* LiPdTl4 in I4/mcm: HSE06, intrinsic part, bands filled at 300 K σ_SH (HSE06) 9 ħ/e S/cm, collinear spin Hall conductivity from HSE06 with spins parallel to the spin current 598 ħ/e S/cm